As₄BaCa₆O₁₇ in R3̄m, no. 166 by r2SCAN -> non-SOC r2SCAN band gap 3.50 eV